DFT results

formula	symmetry	method	net moment [μB per formula unit]
Rh₄Mn₃As	#229	DFT-r2SCAN	14.05
CuCdVO4	Cmcm	DFT-r2SCAN	0.00
V₈TaZr₃	#160	DFT-r2SCAN	2.74
Fe₂MnSi	#131	DFT-r2SCAN	3.03